Computed values

## CGe₃Si (No. 44)
HSE results
density of states within about 0.2 eV of the Fermi level: 0.018 states/eV per atom

## AuAl (Cmcm)
r²SCAN results
density of states within about 0.2 eV of the Fermi level: 0.247 states/eV per atom
mean Fermi velocity: 11.64 10⁵ m/s